DFT results

Zr2HI3Br3 (space group Amm2) by optB86b-vdW -> net magnetization 0.00 Bohr magnetons per atom
NbRhO4 (space group No. 35) by vdW-DF-cx -> net magnetization 0.00 Bohr magnetons per atom
NiVB2 (space group No. 51) by PBE -> net magnetization 0.00 Bohr magnetons per atom
FeCoLiF6 (space group No. 149) by r2SCAN+U -> net magnetization 0.72 Bohr magnetons per atom
Ni2SrLi2N2 (space group No. 65) by r2SCAN+rVV10 -> net magnetization 0.00 Bohr magnetons per atom
CuZnS4 (space group P21/c) by r2SCAN+rVV10 -> net magnetization 0.00 Bohr magnetons per atom
K2GeTeO6 (space group No. 146) by r2SCANh -> net magnetization 0.00 Bohr magnetons per atom
Tm2S3 (space group No. 11) by r²SCAN (remark: 4f moments left out) -> net magnetization 0.00 Bohr magnetons per atom
HfH (space group No. 131) by r²SCAN -> net magnetization 0.00 Bohr magnetons per atom
BiPd2BaSb (space group No. 129) by r²SCAN -> net magnetization 0.00 Bohr magnetons per atom
MoTiBAs (space group No. 164) by r²SCAN -> net magnetization 0.00 Bohr magnetons per atom
SrZnF4 (space group I41/a) by HSEsol -> net magnetization 0.00 Bohr magnetons per atom
CoCaO3 (space group No. 63) by r²SCAN (remark: the magnetic order is undecided) -> net magnetization 0.20 Bohr magnetons per atom
CaSiC (space group No. 63) by r2SCAN+rVV10 -> net magnetization 0.00 Bohr magnetons per atom
rutile MgF2 (space group P42/mnm) by PBE0 -> net magnetization 0.00 Bohr magnetons per atom
CaSr4O5 (space group No. 12) by HSE06 -> net magnetization 0.00 Bohr magnetons per atom
Al2Lu (space group No. 191) by r2SCAN+rVV10 -> net magnetization 0.00 Bohr magnetons per atom
SnFeCsO4 (space group No. 44) by PBE+U -> net magnetization 0.00 Bohr magnetons per atom
Hg2HfCl6 (space group C2/m) by HSE06+D3 -> net magnetization 0.00 Bohr magnetons per atom
Al3SbSe4 (space group No. 62) by r2SCAN+rVV10 -> net magnetization 0.00 Bohr magnetons per atom
Ti5As3 (space group No. 193) by r²SCAN (remark: the magnetic order is undecided) -> net magnetization 0.18 Bohr magnetons per atom
TlF (space group I-43d) by r2SCAN+rVV10 -> net magnetization 0.00 Bohr magnetons per atom
AlCo2Ta (space group No. 123), on the lattice of TaRu2Al by r²SCAN -> net magnetization 0.53 Bohr magnetons per atom [measured: unstrained AlCo2Ta (L2_1, Fm-3m): saturation moment per atom 0.375 μB]
ZnCuLaAs2 (space group No. 156) by r2SCAN+rVV10 -> net magnetization 0.00 Bohr magnetons per atom
FeNb2S6 (space group P63/mcm) by r2SCAN+rVV10 -> net magnetization 0.00 Bohr magnetons per atom
LiMnO2 (space group R-3m) by PBE -> net magnetization 0.00 Bohr magnetons per atom
NbCs3O4 (space group No. 217) by PBEsol -> net magnetization 0.00 Bohr magnetons per atom
TaMg2LuO6 (space group No. 146) by HSE06 -> net magnetization 0.00 Bohr magnetons per atom
UBaO4 (space group No. 166) by r2SCAN+rVV10 -> net magnetization 0.00 Bohr magnetons per atom
B3PS2 (space group No. 160) by HSE06 -> net magnetization 0.00 Bohr magnetons per atom
TiMn2O6 (space group No. 6) by r2SCAN+rVV10 (remark: the magnetic order is undecided) -> net magnetization 0.33 Bohr magnetons per atom
LaLi2As2 (space group No. 164) by PBE -> net magnetization 0.00 Bohr magnetons per atom